Task: estimate the rev-vdW-DF2 result for orthorhombic In$_{2}$TeO$_{3}$ (Pma2).
Answer: cell volume (12 atoms) 256.3 Å³

Task: estimate the PET-OMat-S (machine-learned potential) result for trigonal In$_{2}$GaAs$_{3}$ (indium gallium arsenide) (P3m1).
Answer: cell volume 166.5 Å³ and number of atoms in the cell 6

Q: What does r2SCAN+SOC give for Y3GeTe2 (C2/m)?
A: The cell volume is 338.8 Å³ and the number of atoms in the cell is 12.

Task: estimate the SevenNet-l3i5 (machine-learned potential) result for cubic CaSbO$_{3}$ (Pm-3m).
Answer: cell volume 72.39 Å³ and number of formula units Z 1

Task: estimate the PBE result for rhombohedral TiVO$_{3}$ (titanium vanadium oxide) (R3c).
Answer: cell volume (hexagonal axes, Z = 6) 309.7 Å³ and volume per atom 10.32 Å³

Q: What does rigid-ion Morse (force field) give for Ba3SrSn2O8 (Amm2)?
A: The cell volume (28 atoms) is 449.4 Å³ and the volume per atom is 16.05 Å³.

Task: estimate the HSE06+D3 result for orthorhombic NaLi$_{2}$AuO$_{2}$ (sodium lithium gold oxide) (Ibam).
Answer: cell volume (24 atoms) 262.8 Å³

Q: What does SCAN give for zinc-blende InP?
A: The cell volume is 204.0 Å³ and the number of formula units Z is 4.

Q: What does r2SCAN give for TaNi2Te2 (Pnma)?
A: The cell volume (20 atoms) is 415.8 Å³.

Task: estimate the PBEsol result for SrCd2As2 (P-3m1).
Answer: cell volume 125.3 Å³ and number of formula units Z 1

Q: What does GFN1-xTB (tight binding) give for monoclinic Ga$_{3}$AlP$_{4}$ (gallium aluminum phosphide) (Cm)?
A: The cell volume (16 atoms) is 372.8 Å³.

Q: What does r2SCAN give for monoclinic SrY$_{3}$HfN$_{5}$ (strontium yttrium hafnium nitride) (P2/m)?
A: The cell volume (80 atoms) is 1161 Å³.